Computed values

| Crystal | Space group | Theory | Result |
|---|---|---|---|
| rock-salt AgBr | Fm-3m | WC | cell volume 184.6 Å³; number of formula units Z 4 |
| intermetallic BaNi2Cd | R-3m | HSE06 | cell volume (hexagonal axes, Z = 3) 276.0 Å³; volume per atom 23.00 Å³ |
| intermetallic NiAu3 | P4/mmm | PET-OMat-S (machine-learned potential) | cell volume 64.33 Å³; number of formula units Z 1; volume per atom 16.08 Å³ |
| RaSr2S3 (radium strontium sulfide) | P-3m1 | r2SCAN+rVV10 | cell volume (Z = 1) 179.2 Å³ |
| Ni4AgCuIn2 | Pm | SevenNet-0 (machine-learned potential) | cell volume 112.9 Å³; number of formula units Z 1 |
| Cs2ReCl6 (cesium rhenium chloride) | Fm-3m | PBEsol | cell volume 1066 Å³; number of formula units Z 4 |
| Ga2ZnCu3Si5AsP12 | I-4 | r²SCAN | cell volume 888.0 Å³; number of atoms in the cell 48 |
| LuAgV4O12 | P-1 | PBEsol | cell volume (18 atoms) 263.4 Å³ |
| CrGaBr2F | P4/mmm | r2SCAN+U | cell volume 114.6 Å³; number of formula units Z 1 |
| NbMoC2 (niobium molybdenum carbide) | P-62m | OFR2 | cell volume 130.6 Å³; number of formula units Z 3 |
| Bi2Sr4Rb3KAs2 | Imm2 | optPBE-vdW | cell volume 1049 Å³; number of formula units Z 2; volume per atom 43.71 Å³ |
| KO (potassium oxide) | P-62m | PET-OMAD-S (machine-learned potential) | cell volume 212.0 Å³; number of atoms in the cell 12 |
| RuB (ruthenium boride) | Immm | vdW-DF-C09 | cell volume 82.09 Å³; number of formula units Z 4; volume per atom 10.26 Å³ |
| SnCdCs2TeSe3 | Cm | SevenNet-l3i5 (machine-learned potential) | cell volume 604.6 Å³; number of formula units Z 2 |
| KLiWBr6 (potassium lithium tungsten bromide) | P-31c | r2SCAN+U+rVV10 | cell volume 563.4 Å³; number of atoms in the cell 18; volume per atom 31.30 Å³ |
| Li2Fe2NpO6 (lithium iron neptunium oxide) | C2/m | r2SCAN+U | cell volume 247.3 Å³; number of formula units Z 2 |
| Ir2I5Br | Cm | rVV10 | cell volume 521.9 Å³; number of formula units Z 2 |
| rock-salt TiO | - | r²SCAN | cell volume 79.12 Å³; number of atoms in the cell 8 |
| intermetallic Na2SrMgBi2 | P-4m2 | r²SCAN | cell volume (Z = 1) 209.1 Å³; volume per atom 34.85 Å³ |
| intermetallic Ba3Sr2In4 | P-3m1 | r²SCAN | cell volume 343.7 Å³; number of formula units Z 1; volume per atom 38.19 Å³ |
| NbPF | Cmmm | PET-MAD-S 1.6 (machine-learned potential) | cell volume 195.8 Å³; number of formula units Z 4 |
| TiTaGaC (titanium tantalum gallium carbide) | P-3m1 | HSE06 | cell volume (8 atoms) 110.5 Å³ |
| Au2AlGaS4 (gold aluminum gallium sulfide) | I222 | optB88-vdW | cell volume 351.2 Å³; number of formula units Z 2 |
| Ga2Te3 (gallium telluride) | Imm2 | r²SCAN | cell volume 322.2 Å³; number of atoms in the cell 10; volume per atom 32.22 Å³ |